AlB2-type ytterbium diboride / r2SCAN meta-GGA / states at the Fermi level per eV per atom of its element (Yb 5d): 0.32 / states at the Fermi level per eV per atom of its element (Yb 4f): 3.95 / states at the Fermi level per eV per atom of its element (B 2p): 0.20
Mn3Co20B6 (Fm-3m, cubic), neutral vacancy on the B sublattice (VB), under boron-rich conditions / r2SCAN meta-GGA / defect formation energy: 1.47 eV
TiPt3 deposited on AlN (0001) / r2SCAN meta-GGA / interface energy: 1.85 J/m²
(103) NdMn2Si2 surface (I4/mmm, tetragonal), terminated by Mn over Si / r2SCAN meta-GGA / surface energy: 1.24 J/m2
Ni2Mn3O8 (Pmn21, orthorhombic) / r²SCAN+U / net moment: 0.38 μB/atom
Ga7BN8 (Cm) / r2SCAN meta-GGA / Frohlich binding (hole): 119 meV / Frohlich binding (electron): 47 meV
Zr3TaCN3 (Amm2) / DFT (PBEsol) / volume: 11.6 Å³/atom
Ia-3 AgSbF6(100) on Pa-3 MgSe2(100) / r²SCAN+rVV10 / work of separation: 0.61 J/m² / shortest distance across: 2.02 Å / interface dipole: -0.43 eV